Task: estimate the PBEsol+DMFT result for tetragonal Hf3Zr3Ru4Ir2 [P4/mmm, #123].
Answer: coefficient of the T-linear term in the electronic heat capacity 14.41 mJ/(mol K²)

Q: What does r2SCAN+rVV10 give for NH4F·NH3 [Pca21]?
A: The heat capacity at constant volume (50 K) is 20 J/(mol K), the heat capacity at constant volume (100 K) is 46 J/(mol K), the heat capacity at constant volume (200 K) is 80 J/(mol K), the heat capacity at constant volume (298 K) is 100 J/(mol K), the heat capacity at constant volume (600 K) is 141 J/(mol K) and the heat capacity at constant volume (1000 K) is 179 J/(mol K).

Task: estimate the a learned potential, harmonic, at constant volume, without any electrons' part, on a structure that the potential relaxed and DFT didn't result for monoclinic CaAl2O4 [P21/m, #11] (element: Ca).
Answer: MLIP harmonic CV(298 K) 118.3 J/(mol K)
In experiments on CaAl2O4 (P21/c), the heat capacity is 120.6 J/(mol K) (298 K).

Q: What does PBEsol+DMFT give for orthorhombic LaRhPt [Imma, #74]?
A: The coefficient of the T-linear term in the electronic heat capacity is 5.907 mJ/(mol K²).

Task: estimate the r²SCAN result for Y3Rh2Al9 [Immm].
Answer: formation energy relative to the convex hull 68 meV atom⁻¹, E_coh 4.69 eV/atom, electronic DOS g(EF) 0.28 per eV per atom, bare Sommerfeld coefficient 9.4 mJ/(mol K²) and mass density 4.65 g/cm3

Q: What does r²SCAN give for tetragonal La2TiZnSb2O2 [P-4m2, #115]?
A: The formation energy relative to the convex hull is 95 meV atom⁻¹, the E_coh is 5.07 eV/atom, the electronic DOS g(EF) is 0.42 per eV per atom, the bare Sommerfeld coefficient is 7.84 mJ/(mol K²), the mass density is 6.37 g/cm3 and the ΔEf with SOC is -1.971 eV/atom.

Q: What does r²SCAN give for pyrite-type PbO2?
A: The heat capacity at constant volume (50 K) is 15.0 J/(mol K), the heat capacity at constant volume (100 K) is 30.9 J/(mol K), the heat capacity at constant volume (200 K) is 51.0 J/(mol K), the heat capacity at constant volume (298 K) is 61.2 J/(mol K), the heat capacity at constant volume (600 K) is 70.8 J/(mol K) and the heat capacity at constant volume (1000 K) is 73.2 J/(mol K).
As measured, PbO2 (P42/mnm) has a heat capacity of 62.1 J/(mol K) (273 K).

Q: What does PBEsol+DMFT at 600 K with a fixed double counting give for rhombohedral Sc3Fe7B2 [R-3m, #166]?
A: The share of the density of states projected onto magnetic ions at the poorer gap edge in dynamical mean-field theory (0 if there is no gap or a wide band sets it) is 0.00 % and the electronic heat capacity coefficient by DMFT is 130 mJ/(mol K²).

Q: What does PBEsol+DMFT give for orthorhombic HfWTi2Si4 [Pmm2, #25]?
A: The coefficient of the T-linear term in the electronic heat capacity is 11.128 mJ/(mol K²).

Task: estimate the r2SCAN+rVV10 result for rhombohedral NaPu3Br8 [R-3m, #166].
Answer: formation energy relative to the convex hull 30 meV atom⁻¹, E_coh 3.87 eV/atom, electronic DOS g(EF) 0.60 per eV per atom, bare Sommerfeld coefficient 16.9 mJ/(mol K²), mass density 5.76 g/cm3 and ΔEf with SOC -1.794 eV/atom

Task: estimate the r²SCAN result for SrIn2Ge [P21/m].
Answer: formation energy relative to the convex hull 107 meV atom⁻¹, E_coh 3.00 eV/atom, electronic DOS g(EF) 0.27 per eV per atom, bare Sommerfeld coefficient 2.52 mJ/(mol K²) and mass density 5.73 g/cm3

Q: What does PBEsol+DMFT give for tetragonal MnGaAl [P42/mmc, #131]?
A: The coefficient of the T-linear term in the electronic heat capacity is 26.403 mJ/(mol K²).

Q: What does PBEsol+DMFT give for orthorhombic Co3Ni3Ru2 [Pmmm, #47]?
A: The coefficient of the T-linear term in the electronic heat capacity is 44.152 mJ/(mol K²).

Task: estimate the r²SCAN result for tetragonal MgTiZn [P4/nmm, #129].
Answer: formation energy relative to the convex hull 61 meV atom⁻¹, E_coh 2.74 eV/atom, electronic DOS g(EF) 0.64 per eV per atom, bare Sommerfeld coefficient 4.53 mJ/(mol K²) and mass density 4.30 g/cm3

Task: estimate the PBEsol+DMFT result for monoclinic MnReB8 [P2/m, #10] (on the lattice of MnFeB8).
Answer: coefficient of the T-linear term in the electronic heat capacity 14.87 mJ/(mol K²)

Task: estimate the r²SCAN result for monoclinic V4Rh3Pt2 [C2/m, #12].
Answer: formation energy relative to the convex hull 57 meV atom⁻¹, E_coh 5.64 eV/atom, electronic DOS g(EF) 0.78 per eV per atom, bare Sommerfeld coefficient 16.47 mJ/(mol K²), mass density 11.97 g/cm3 and ΔEf with SOC -0.485 eV/atom